Task: estimate the r²SCAN result for orthorhombic indium(II) sulfide (Pnnm, no. 58).
Answer: cell volume V 198.8 Å³ and number of atoms in the cell 8

Q: What does SevenNet-0 (machine-learned potential) give for As1 Bi2 Ga3 (P3m1, no. 156)?
A: The cell volume V (Z = 1) is 179.0 Å³.